Calculated properties

WNbS<sub>4</sub> (tungsten niobium sulfide) [P-6m2] by rev-vdW-DF2 → conventional cell volume 111.4 Å³, number of atoms in the cell 6
TiVC2 [P63/mmc] by BLYP → conventional cell volume (Z = 2) 79.14 Å³
intermetallic CoTiAl<sub>3</sub> [P3m1] by EAM (force field) → conventional cell volume (5 atoms) 85.98 Å³
Cd<sub>2</sub>Mg<sub>8</sub>Se<sub>3</sub>STe<sub>6</sub> [Pm] by PET-OMAD-S (machine-learned potential) → conventional cell volume 602.6 Å³, number of formula units Z 1, volume per atom 30.13 Å³
intermetallic Y<sub>4</sub>Fe<sub>3</sub>In<sub>16</sub> [P4/mmm] by r²SCAN → conventional cell volume (23 atoms) 530.1 Å³
MnCoO<sub>3</sub> (manganese cobalt oxide) [R-3] by PET-OMat-S (machine-learned potential) (remark: not the ground state) → conventional cell volume (hexagonal axes, Z = 6) 303.5 Å³
bcc tungsten by PBE+D3 → conventional cell volume (2 atoms) 31.54 Å³
Cs<sub>4</sub>AgIBr<sub>2</sub> [P2/m] by r2SCAN+rVV10 → conventional cell volume (Z = 1) 405.4 Å³
LiZrNF<sub>2</sub> [R3m] by rev-vdW-DF2 → conventional cell volume (hexagonal axes) 202.5 Å³, number of atoms in the cell 15
BaSi<sub>2</sub>O<sub>2</sub>N<sub>2</sub> [Pbcn] by r²SCAN → conventional cell volume (28 atoms) 371.6 Å³
HAsTeO5 [P21/c] by r2SCAN+rVV10 → conventional cell volume (32 atoms) 397.4 Å³
HgZn<sub>2</sub>Sn<sub>2</sub>Te<sub>5</sub> (mercury zinc tin telluride) [Imm2] by r²SCAN → conventional cell volume 557.6 Å³, number of atoms in the cell 20
SnGe<sub>9</sub> (tin germanide) [Imm2] by PET-OMAD-S (machine-learned potential) → conventional cell volume 477.8 Å³, number of formula units Z 2, volume per atom 23.89 Å³
Ru<sub>2</sub>OsP<sub>12</sub> (ruthenium osmium phosphide) [P1] by r²SCAN → conventional cell volume 233.8 Å³, number of atoms in the cell 15, volume per atom 15.58 Å³
Ti<sub>4</sub>CrN<sub>3</sub> (titanium chromium nitride) [P6<sub>3</sub>/mmc] by PBEsol → conventional cell volume 172.2 Å³, number of formula units Z 2
intermetallic BaAu<sub>2</sub>Al<sub>3</sub> [C2/m] by PBEsol → conventional cell volume (24 atoms) 528.9 Å³
Sr2Sc2O5 [P4/mmm] by rigid-ion Morse (force field) → conventional cell volume (9 atoms) 133.6 Å³
SnSi<sub>7</sub> (tin silicide) [R3] by LDA → conventional cell volume (hexagonal axes, 24 atoms) 457.7 Å³
Sr2AgCd [Amm2] by PET-OMAD-S (machine-learned potential) → conventional cell volume (Z = 2) 258.4 Å³, volume per atom 32.30 Å³
HfGa2-type TiAl<sub>2</sub> by r²SCAN → conventional cell volume (24 atoms) 376.6 Å³
Nb<sub>3</sub>Sb<sub>5</sub>O<sub>15</sub> [Pnc2] by r2SCAN+rVV10 → conventional cell volume (46 atoms) 663.8 Å³
tetragonal RbCrF3 perovskite [I4/mcm] by r2SCAN+rVV10 → conventional cell volume 298.2 Å³, number of formula units Z 4
BaGeF<sub>6</sub> (barium hexafluorogermanate) [R-3m] by r²SCAN → conventional cell volume (hexagonal axes, 24 atoms) 330.5 Å³, volume per atom 13.77 Å³
A15 vanadium-gallium [Pm-3n] by PET-MAD-S 1.6 (machine-learned potential) → conventional cell volume 108.0 Å³, number of formula units Z 2